Formula & Space group & Functional & Log moment slope with log volume & Hydrostatic bulk modulus [GPa] \\
\hline
Mn4NiO8 & C2/m, #12 & r2SCAN+U & 0.10 & 72.0 \\
Ti5Pd4Cu & Pmmm & r2SCAN & 1.53 & 155 \\
Mn3Mo3B4 & Amm2, #38 & r2SCAN & 1.89 & 248 \\
Fe2ZnCuBa2F14 & C2/c, #15 & r2SCAN+U & 0.01 & 60.3 \\
GaSr6Si2 & Immm, #71 & r2SCAN & -0.09 & 25.4 \\
Al3RhCo2 & P4/mmm, #123 & r2SCAN & 2.93 & 192 \\
La3Sc2 & R-3m & r2SCAN & 3.07 & 30.2 \\
Ru2CoLaB2 & Cmmm, #65 & r2SCAN & 4.70 & 204 \\
PtNi4Hf & F-43m, #216 & r2SCAN & 2.08 & 224 \\
Ga2CoY8 & C2/m, #12 & r2SCAN & 1.63 & 50.6 \\
TiCoNiGe & I-4m2 & r2SCAN & 1.89 & 185 \\
NiFeSrAs2 & I-4m2, #119 & r2SCAN & 0.54 & 66.4 \\
La2Y3 & R-3m & r2SCAN & 1.48 & 31.6 \\
Ti3WCu2 & P4/mmm & r2SCAN & 0.69 & 146 \\
MnRhIr6 & P4/mmm & r2SCAN & 1.51 & 312 \\
AuPtPd6 & C2/m, #12 & r2SCAN & 1.24 & 188 \\
Ga5PdCo4 & P4/mmm, #123 & r2SCAN & 2.13 & 177 \\
V4Mn2MgO12 & C2, #5 & r2SCAN+U & 0.14 & 81.2 \\
ScZr2Cu & I4/mmm & r2SCAN & 3.43 & 91.4 \\
RhNi3Y2Ge4 & P-4m2, #115 & r2SCAN & 4.25 & 137 \\
ZrMnSi & Pnma & r2SCAN & 1.05 & 127 \\
InNi8 & I4/mmm, #139 & r2SCAN & 2.38 & 185 \\
Rh6FeMg5 & Immm, #71 & r2SCAN & 0.74 & 138 \\
CaTiMoP3O12 & R3c, #161 & r2SCAN+U & 0.07 & 126 \\